Computed values

According to DFT (HSE06), orthorhombic VCrO4 has an Eg (HSE06 starting point for G₀W₀) of 3.79 eV.